GGA-PBE gives In2CaSe4 (space group I-42m) a unit cell volume of 460.8 Å³ and a number of formula units Z of 2.